DFT results

We ran PBEsol on monoclinic TiMoN2 (C2/m) and found that its unit-cell volume (32 atoms) is 307.4 Å³.

When iridarsenite (IrAs2) (P21/c) is calculated with PBEsol, the unit-cell volume is 208.9 Å³, the number of atoms in the cell is 12 and the volume per atom is 17.41 Å³.

We ran PET-OMAD-S (machine-learned potential) on InSbS4 (Cmmm) and found that its unit-cell volume (Z = 2) is 281.5 Å³ and its volume per atom is 23.46 Å³.

When InGaN2 (Pmc21) is calculated with LDA, the unit-cell volume is 104.9 Å³, the number of atoms in the cell is 8 and the volume per atom is 13.12 Å³.

When hexagonal ordered Ge0.75Sn0.25 (P63mc) is calculated with GFN1-xTB (tight binding), the unit-cell volume is 209.2 Å³ and the number of atoms in the cell is 8.

When Sc3BSn (Pm-3m) is calculated with r²SCAN, the unit-cell volume (5 atoms) is 100.8 Å³.

When rhombohedral NaBiTi2O6 (R3) is calculated with PBEsol, the unit-cell volume (hexagonal axes) is 348.8 Å³ and the number of atoms in the cell is 30.

When cubic Ca3SbCl3 (Pm-3m) is calculated with MACE-MPA-0 (machine-learned potential), the unit-cell volume (7 atoms) is 216.2 Å³.

We ran PBEsol on alpha-CsPbBr3 and found that its unit-cell volume is 203.5 Å³ and its number of atoms in the cell is 5.

We ran GFN1-xTB (tight binding) on hexagonal GeC (P63/mmc) (remark: doubtful: it relaxed to a cell whose proportions differ from the given one's by over 8%) and found that its unit-cell volume is 76.83 Å³ and its number of formula units Z is 2.

We ran HSE06 on CsRbP2H4 (Pm) and found that its unit-cell volume is 204.1 Å³ and its number of atoms in the cell is 8.

When hexagonal Y2MnRu3 (P63/mmc) is calculated with r²SCAN, the unit-cell volume is 214.2 Å³ and the number of formula units Z is 2.

When tetragonal CaSn4Te5 (I4/mmm) is calculated with r²SCAN+rVV10, the unit-cell volume (20 atoms) is 641.8 Å³.

When cubic ScFe4P12 (Im-3) is calculated with r²SCAN, the unit-cell volume (Z = 2) is 460.4 Å³.

We ran MACE-MPA-0 (machine-learned potential) on hexagonal Nb4B2SnTe (P-6m2) and found that its unit-cell volume is 130.9 Å³ and its number of formula units Z is 1.

When cubic Mn3Pb (Pm-3m) is calculated with PBEsol (remark: not the ground state), the unit-cell volume is 57.74 Å³ and the number of atoms in the cell is 4.